{"compound": "Ti4ON", "space_group": "P2/m", "method": "phonons alone in r²SCAN, at 300 K", "electronic mean free path ℓ at T = 300 K calculated with r²SCAN [nm]": 4.3}
{"compound": "orthorhombic GaN2Ti4", "space_group": "Cmcm", "method": "phonons alone in r²SCAN, at 300 K", "electronic mean free path ℓ at T = 300 K calculated with r²SCAN [nm]": 5.6}
{"compound": "orthorhombic CaGe2LiNi2", "space_group": "Pmn21", "method": "phonons alone in r²SCAN, at 300 K", "electronic mean free path ℓ at T = 300 K calculated with r²SCAN [nm]": 9.5}